r²SCAN predicts that Nb₃V₈W (P3m1) has a cell volume V of 177.7 Å³ and a number of formula units Z of 1.
r2SCAN+rVV10 gives ScAgPdIn (F-43m) a unit cell volume (16 atoms) of 287.7 Å³.
r²SCAN gives BaLi2Ga (R-3m) a unit cell volume (hexagonal axes) of 324.3 Å³ and a number of atoms in the cell of 12.
PET-OMAD-S (machine-learned potential) predicts that diyttrium carbide (Y₂C) (Cmcm) has a volume of the conventional unit cell of 271.7 Å³, a number of atoms in the cell of 12 and a volume per atom of 22.64 Å³.
r²SCAN predicts that Th2SnPo (Fd-3m) has a unit-cell volume of 2180 Å³ and a number of atoms in the cell of 64.
r²SCAN gives Zr₃Mo (Imma) a unit cell volume of 333.9 Å³ and a number of formula units Z of 4.
CHGNet 0.3.0 (machine-learned potential) gives TaMo (Cmmm) a unit-cell volume of 68.14 Å³ and a number of formula units Z of 2.
r²SCAN gives NbTa2W3 (P2/m) a volume of the conventional unit cell (6 atoms) of 100.6 Å³ and a volume per atom of 16.77 Å³.
PET-MAD-S 1.6+D3(BJ) (machine-learned potential) predicts that ZrSiC2 (R3m) has a unit cell volume (hexagonal axes) of 159.2 Å³ and a number of formula units Z of 3.
WC predicts that InAgCu₂ (P-3m1) has a unit cell volume of 62.62 Å³ and a number of atoms in the cell of 4.
HSE gives Ti₃CoPt₂Ge₃ (R32) a unit cell volume (hexagonal axes) of 391.8 Å³ and a number of atoms in the cell of 27.
GGA-PBEsol predicts that Ta₂Ir₃Co₃ (P-6m2) has a conventional cell volume of 106.8 Å³ and a number of formula units Z of 1.
GGA-PBEsol gives MgTa2Se3S (Pmn21) a conventional cell volume of 273.3 Å³ and a number of atoms in the cell of 14.
r²SCAN predicts that BaMgTaN₃ (C2/c) has a unit-cell volume (Z = 4) of 351.4 Å³.
GGA-PBEsol gives Ti3Nb2C4 (C2/m) a cell volume V (18 atoms) of 204.8 Å³.
r²SCAN gives Lu₅Ir₂ (C2/c) a unit-cell volume of 675.7 Å³, a number of atoms in the cell of 28 and a volume per atom of 24.13 Å³.
GGA-PBEsol predicts that MgCd₂HgS₄ (I-42m) has a unit-cell volume (16 atoms) of 389.6 Å³.
optB88-vdW predicts that NbTa₂ReS₈ (P3m1) has a volume of the conventional unit cell (12 atoms) of 233.4 Å³ and a volume per atom of 19.45 Å³.
SevenNet-l3i5 (machine-learned potential) gives Si₇C (P-4m2) a cell volume (8 atoms) of 141.8 Å³ and a volume per atom of 17.72 Å³.
PET-MAD-S 1.6 (machine-learned potential) gives CdZn₃S₄ (R3m) a cell volume V (hexagonal axes) of 503.2 Å³ and a number of formula units Z of 3.
HSE gives YTi₂Ge₄ (Immm) a cell volume V (14 atoms) of 257.3 Å³.
r²SCAN gives IrCd₂ (Fm-3m) (remark: doubtful: two programs disagree under PBEsol) a cell volume (Z = 4) of 252.5 Å³ and a volume per atom of 21.05 Å³.
GGA-PBEsol gives Ba₄Ir₄Ga₂SiGe (I4mm) a cell volume (24 atoms) of 607.8 Å³ and a volume per atom of 25.32 Å³.
GGA-PBEsol predicts that CsRbPb₂Br₆ (P4/mmm) has a unit cell volume of 402.8 Å³, a number of formula units Z of 1 and a volume per atom of 40.28 Å³.
GGA-PBE gives half-Heusler LuPtBi (F-43m) (remark: doubtful) a unit cell volume of 296.4 Å³, a number of formula units Z of 4 and a volume per atom of 24.70 Å³.
PET-MAD-S 1.6 (machine-learned potential) predicts that KAs4O6Br (P6/mmm) has a cell volume V of 217.2 Å³ and a number of formula units Z of 1.
LDA gives HfMoN2 (P-3m1) a unit cell volume (4 atoms) of 41.80 Å³.
PET-OMat-S (machine-learned potential) predicts that FeCoMnNi (Pmmm) has a conventional cell volume of 43.20 Å³ and a number of atoms in the cell of 4.
r²SCAN predicts that Sr3MoN4 (C2/c) has a volume of the unit cell (Z = 12) of 1804 Å³ and a volume per atom of 18.79 Å³.
r²SCAN gives Y2TcSi2 (C2/m) a unit cell volume of 403.4 Å³ and a number of atoms in the cell of 20.
PET-OMAD-S (machine-learned potential) gives Cu₂SiO₃ (Cmc2₁) (remark: doubtful) a unit cell volume (Z = 4) of 310.6 Å³.
r2SCAN+D3 gives perovskite calcium hafnium sulfide a unit cell volume of 430.4 Å³, a number of formula units Z of 4 and a volume per atom of 21.52 Å³.